Simulation summary

We ran DFT (r2SCAN) on BaBPO5 (space group P3121) and found that its density-of-states mass of conduction electrons is 0.49 mₑ, its 300 K effective density of conduction-band states N_C is 8.7e+18 per cm³, its CB1–CB2 separation is 0.70 eV, its m_h is 2.2 mₑ, its valence-band density-of-states effective mass is 2.4 mₑ and its effective valence band density of states (300 K) is 9.6e+19 per cm³.
We ran r2SCAN+rVV10 with HSE06 band edges on P63/mmc Ti2AlC(0001) on I4/mmm Th2N2Te(103) (remark: this method failed a lab check: a barrier's change between two metals on one substrate) and found that its n-SBH is 0.290 eV and its p-SBH is 1.76 eV.